| formula | symmetry | theory | remark | ratio of bulk to shear moduli (K/G) | longitudinal speed of sound [km/s] | v_t [km/s] | average elastic wave velocity v_m [km/s] | Debye temperature [K] | glass limit of κ_lat [W m⁻¹ K⁻¹] |
|---|---|---|---|---|---|---|---|---|---|
| rhombohedral Ba6Pd2PtAu intermetallic | R3 | r2SCAN | metallic, and in good metals electrons carry most of the heat | 2.35 | 2.49 | 1.30 | 1.45 | 126 | 0.24 |